Calculated properties

| formula | symmetry | method | conventional cell volume [Å³] | number of formula units Z |
|---|---|---|---|---|
| CuBiS2 | I-42d | PBEsol | 376.3 | 4 |
| Hf2MnSi2 | C2/m | r²SCAN | 322.6 | 4 |